* C1 Rh1 Ru2 Sc1 [P4/mmm]: r2SCAN average net Bader charge per Sc atom 1.64 e, average net Bader charge per Ru atom -0.17 e, average net Bader charge per Rh atom -0.33 e, average net Bader charge per C atom -0.96 e
* iron tetraboride/aluminum nitride (101̄0) stack: r2SCAN γ_int 2.16 J m-2
* La4 S2 Sb1 Te1 [Imma]: r2SCAN+rVV10 distance between the nearest lanthanum and sulfur atoms 2.95 angstrom, distance between the nearest lanthanum and antimony atoms 3.20 angstrom, distance between the nearest lanthanum and tellurium atoms 3.24 angstrom
* Cr1 Se4 V1 [P6̄m2]: r2SCAN+rVV10 electron density-of-states effective mass 3.4 m_e, Nc at 300 K 1.5e+20 per cm³, energy separation to the next conduction band of the same spin 0.00 eV, separation between the spin-up and spin-down conduction band minima 0.01 eV, mh* 1.6 m_e, effective hole mass for density of states calculations 1.1 m_e
* Ba1 Ge1 Mn1 [P4/nmm]: r2SCAN rms displacement of Ba along c at 298 K 0.113 angstrom, rms displacement of Ba perpendicular to c at 298 K 0.102 angstrom, rms displacement of Mn along c at 298 K 0.104 angstrom, rms displacement of Mn perpendicular to c at 298 K 0.103 angstrom, rms displacement of Ge along c at 298 K 0.115 angstrom, rms displacement of Ge perpendicular to c at 298 K 0.091 angstrom
* Co2 In1 Ta1 [Fm3̄m]: MACE-MPA-0 (machine-learned potential) isotropic shear modulus μ (Hill approximation) 63.04 GPa, VRH Young's modulus 170.6 GPa, stiffness matrix element C11 226.2 GPa, stiffness matrix element C12 176.7 GPa, stiffness matrix element C44 115.5 GPa, νH 0.353
* cubic Ba₂BiTaO₆: r2SCAN shifted to the HSE06 gap direct absorption edge (α = 10 μm⁻¹) 4.22 eV, α_direct at λ = 589 nm 0.00 per μm, ideal solar cell efficiency for a 0.5 μm thick absorber with direct absorption only 0.3 %
* PdPt3B2 [Pm]: r2SCAN volume 13.0 Å³/atom
* Cr3MnSn2 [P4mm]: HSE03 (remark: without LO-TO splitting) highest Γ-point phonon frequency 367 cm-1
* Br2 Ge1 Nd1 Sm1 [P3m1]: r2SCAN+rVV10 ab-plane effective electron mass 0.21 m_e, electron m* (∥ c) 1.0 m_e
* Ca1 Mo1 O6 Sr2 [C2/m]: r2SCAN C44 48.6 GPa, C55 69.9 GPa, C66 32.1 GPa, C15 5.1 GPa, C25 -12.8 GPa, C35 -22.9 GPa
* C1 Ge9 [Imm2]: PET-MAD-S 1.6 (machine-learned potential) ΔEf 0.22 eV/atom
* cubic YbPd (111) on hexagonal boron nitride (0001): r2SCAN+rVV10 shortest distance across the interface 2.65 angstrom, interface dipole Δ 1.14 eV
* Hf1 Ir1 Mo1 Ta1 [F4̄3m]: r2SCAN interband ε2 at 3 eV 30, interband ε2 at 5 eV 12
* Co2Pt3 [C2/m]: PBEsol (remark: without LO-TO splitting) highest Γ-point phonon frequency 219 cm-1
* C₂H₈AgN₂O₄Re [P1̄]: r2SCAN+rVV10 shifted to the HSE06 gap refractive index at 589 nm for light polarized at 8° to a 1.86, index of refraction at 15° to the b-axis for a wavelength of 589 nm 1.87, 589 nm refractive index for polarization 33° off the c-axis 1.88
* At5 Co1 Y4 [C2/m]: r2SCAN+rVV10 ΔEf -0.99 eV/atom
* C3 Cs1 N3 O1 [P2₁/c]: r2SCAN bulk modulus 11 GPa
* Ru1 W2 [Cmcm]: PBEsol+DMFT maximum long-time d-shell magnetic moment in the paramagnetic phase 0.076 Bohr magnetons, maximum short-time (τ = 0) d-shell moment 1.536 Bohr magnetons, QP mass enhancement 1.064
* Ba1 In2 Se2 Te2 [Cccm]: r2SCAN+rVV10 average net Bader charge per Ba atom 1.47 e, average net Bader charge per In atom 0.98 e, average net Bader charge per Te atom -0.77 e, average net Bader charge per Se atom -0.95 e
* Al3 Co1 [P6₃/mmc]: HSE12s volume 13.5 Å³/atom
* a-(Ge₀.₄₆Te₀.₅₄)O₂: r2SCAN+rVV10 (remark: a learned potential made the glass) isochoric specific heat capacity from harmonic phonons at 500 K 0.491 kJ/(kg K), isochoric specific heat capacity from harmonic phonons at 600 K 0.509 kJ/(kg K)
* B2 Fe1 Ta2 [P4/mbm]: r2SCAN DOS within ~0.4 eV of EF 0.324 states/eV per atom, electron spin polarization in an energy window around EF 18.50 %, largest atomic spin magnetic moment 2.123 Bohr magnetons
* O4 Pu1 Ra1 [Pbcm]: r2SCAN+U ΔEf -2.94 eV/atom
* C2 Ga1 V5 [Immm]: r2SCAN ΔEf -0.48 eV/atom
* Ge1 Ni1 Pd1 [P6̄2m]: r2SCAN CIELAB lightness 78, redness (a*) 1, CIE 1976 b* coordinate 2, chroma C* 3
* Ta₁.₅Nb₁.₅B₂ [P4/mbm], random substitutional alloy: r2SCAN volume 12.6 Å³/atom
* Ga3 N8 Sr8 [C2/m]: r2SCAN average net Bader charge per Sr atom 1.43 e, average net Bader charge per Ga atom 0.91 e, average net Bader charge per N atom -1.77 e
* N8 Sc5 Ti3 (0001) surface [R3̄m], terminated by a half layer of Sc, with 4 N beneath: r2SCAN E_vac − EF 3.53 eV
* vertical tin monoxide/tin disulfide heterostructure of monolayers: r2SCAN+rVV10 with HSE06 band edges conduction band offset ΔEc (positive if lower in the bottom layer) 2.71 eV
* Ni5Ga2Al [I4/mmm]: r2SCAN spectral width of the hyperbolic regime 0.00 eV, absorptive part ε2 of the interband dielectric function averaged from 800 to 2500 nm 40
* Ag11 K1 O16 V4 [Pbca], based on the r2SCAN crystal structure: G0W0@HSE06 calculated direct band gap 2.52 eV